{"compound": "Au₂Ir₆TaY₇", "space_group": "I4/mmm", "system": "intermediate pair configuration", "method": "r2SCAN", "minimum Ta–Ta separation [Å]": 4.148}